DFT results

r²SCAN+U run on potassium titanium fluoride (KTiF₄) in Amm2 finished: total spin moment per formula unit = 0.00 μB
DFT (PBEsol) run on MgTiPt₂ intermetallic in P4/mmm finished: total spin moment per formula unit = 0.29 μB
DFT (r2SCAN) run on cesium tungsten molybdenum oxide (Cs₄W₃Mo₃O₂₀) in C2 finished: total spin moment per formula unit = 0.00 μB
DFT (r2SCAN) run on radium yttrium selenide (RaY₂Se₄) in Pnma finished: total spin moment per formula unit = 0.00 μB